{"formula": "Zn3Hg2STe4", "sg": "R3m, #160", "xc": "r2SCAN meta-GGA", "unit-cell volume (hexagonal axes, 30 atoms) [Å³]": 881.2}
{"formula": "Be6SiO8", "sg": "I-42m, #121", "xc": "r2SCAN meta-GGA", "unit cell volume [Å³]": 226.5, "number of atoms in the cell": 30}
{"formula": "Hf2InN", "sg": "P6_3/mmc, #194", "xc": "GGA-PBEsol", "cell volume V [Å³]": 131.3, "number of formula units Z": 2}
{"formula": "ordered Sr0.5Ca0.5S3", "sg": "C2, #5", "xc": "r2SCAN meta-GGA", "volume of the unit cell [Å³]": 381.3, "number of atoms in the cell": 16, "volume per atom [Å³]": 23.83}
{"formula": "Ta2Ti3C5", "sg": "Immm", "xc": "PET-OMat-S (machine-learned potential)", "unit cell volume (20 atoms) [Å³]": 212.7}
{"formula": "Hf2NbCN2", "sg": "Immm", "xc": "GGA-PBEsol", "unit-cell volume (Z = 2) [Å³]": 135.7}
{"formula": "MgZn3Se2Te2", "sg": "P3m1, #156", "xc": "PET-OMat-S (machine-learned potential)", "unit cell volume (16 atoms) [Å³]": 441.3}
{"formula": "K2MgGeSe4", "sg": "I-42m, #121", "xc": "GGA-PBEsol", "volume of the conventional unit cell [Å³]": 418.4, "number of atoms in the cell": 16}
{"formula": "Nb3MnC", "sg": "P4/nmm", "xc": "r2SCAN meta-GGA", "unit-cell volume [Å³]": 147.4, "number of atoms in the cell": 10, "volume per atom [Å³]": 14.74}
{"formula": "Zn2ScIn3O8", "sg": "R-3m", "xc": "GGA-PBEsol", "unit-cell volume (hexagonal axes, Z = 3) [Å³]": 522.8}
{"formula": "Ta2O5", "sg": "Cmmm", "xc": "SevenNet-0 (machine-learned potential)", "conventional cell volume [Å³]": 198.0, "number of atoms in the cell": 14}
{"formula": "Sr2AgBi", "sg": "Fm-3m", "xc": "r2SCAN+D4", "unit cell volume (Z = 4) [Å³]": 511.8}
{"formula": "Mg14CuBi", "sg": "P-6m2", "xc": "r2SCAN meta-GGA", "cell volume V [Å³]": 351.4, "number of formula units Z": 1, "volume per atom [Å³]": 21.96}
{"formula": "Pb2MgReO6", "sg": "Fm-3m, #225", "xc": "r2SCAN meta-GGA", "volume of the conventional unit cell [Å³]": 502.0, "number of atoms in the cell": 40}
{"formula": "Ti2Cr2C3N", "sg": "R-3m", "xc": "MACE-MPA-0 (machine-learned potential)", "cell volume (hexagonal axes) [Å³]": 214.5, "number of formula units Z": 3}
{"formula": "Ta2NbP3", "sg": "R32, #155", "xc": "GGA-PBEsol", "unit cell volume (hexagonal axes) [Å³]": 279.1, "number of formula units Z": 3}
{"formula": "CuIrCoSn", "sg": "F-43m, #216", "xc": "GGA-PBEsol", "volume of the conventional unit cell [Å³]": 220.8, "number of formula units Z": 4, "volume per atom [Å³]": 13.80}
{"formula": "ZrAgGa", "sg": "I4mm, #107", "xc": "HISS", "cell volume V [Å³]": 109.2, "number of atoms in the cell": 6}
{"formula": "TaNbS2Se2", "sg": "C2/m", "xc": "PBE+D3(BJ)", "unit-cell volume [Å³]": 244.0, "number of formula units Z": 2}
{"formula": "SrCa3Ru4P4", "sg": "I4mm", "xc": "GGA-PBEsol", "unit-cell volume (24 atoms) [Å³]": 500.4}
{"formula": "Ba2ScPaO6", "sg": "C2/m, #12", "xc": "r2SCAN meta-GGA", "volume of the conventional unit cell (20 atoms) [Å³]": 312.0}
{"formula": "MnHg3", "sg": "P4/mmm, #123", "xc": "PET-OMat-S (machine-learned potential)", "volume of the unit cell [Å³]": 85.79, "number of formula units Z": 1, "volume per atom [Å³]": 21.45}
{"formula": "BAl2Sb2As", "sg": "P3m1, #156", "xc": "WC", "cell volume V [Å³]": 284.6, "number of formula units Z": 2}
{"formula": "InAl3Bi4", "sg": "Cm, #8", "xc": "GAM", "volume of the unit cell [Å³]": 594.1, "number of formula units Z": 2}